Computed values

HfMn2Al4 in I4/mmm by rVV10 → unit cell volume 211.4 Å³, number of atoms in the cell 14
pyrite-type NiS2 in Pa-3 by revTPSS → unit cell volume 176.9 Å³, number of formula units Z 4
CsK2Al3F12 in R-3m by r²SCAN → volume of the conventional unit cell (hexagonal axes, 54 atoms) 807.3 Å³
C15H8Co2MoO8 in P-1 by r2SCAN+rVV10 → conventional cell volume (Z = 2) 797.6 Å³
Mg3Zn2O5 in I4/mmm by MACE-MPA-0 (machine-learned potential) → conventional cell volume 197.8 Å³, number of atoms in the cell 20
HfNb3CN3 in Pm-3m by LDA → unit cell volume 86.61 Å³, number of atoms in the cell 8
La4AsP2 in Cmcm by r2SCAN+rVV10 → cell volume V 821.8 Å³, number of atoms in the cell 28
NiP4 in P2_1/c by r²SCAN → volume of the conventional unit cell (Z = 2) 150.8 Å³